At the GGA-PBEsol level, trigonal K$_3$O$_8$ScV$_2$ (P-3m1, no. 164) shows a magnetic moment per formula unit of 0.00 μB.

At the r²SCAN+rVV10 level, CsCl-type barium monotelluride shows a magnetic moment per formula unit of 0.00 μB.

At the r²SCAN level, AlB$_2$Fe$_2$ MAB phase shows a magnetic moment per formula unit of 3.00 μB.

According to r²SCAN, monoclinic O$_8$Si$_2$Sr$_3$Zn (C2/c, no. 15) has a magnetic moment per formula unit of 0.00 μB.

At the r²SCAN level, rhombohedral Li$_7$O$_6$Pu (R3, no. 146) shows a magnetic moment per formula unit of 3.00 μB.

At the r²SCAN0 level, famatinite Cu3SbS4 (I-42m) shows a magnetic moment per formula unit of 0.00 μB.

According to r²SCAN, cubic As$_6$Ir$_7$Mg$_4$ (Im-3m, no. 229) has a magnetic moment per formula unit of 0.00 μB.

According to r²SCAN, tetragonal As$_2$EuPd$_2$ (I4/mmm, no. 139) has a magnetic moment per formula unit of 0.00 μB.